formula	symmetry	functional	result
orthorhombic LuO(NO3)	No. 39	r2SCAN+rVV10	cell volume V (24 atoms) 277.7 Å³; volume per atom 11.57 Å³
rhombohedral lutetium sulfide	No. 166	rev-vdW-DF2	cell volume V (hexagonal axes, Z = 3) 372.6 Å³